First-principles data

[r²SCAN+rVV10] RbCmSe4 (P4/nbm): total magnetization = 0.00 μB per formula unit
[r²SCAN+rVV10] BiCmTe3 (R3m): total magnetization = 7 μB per formula unit, saturation magnetic polarisation J_s = 0.46 T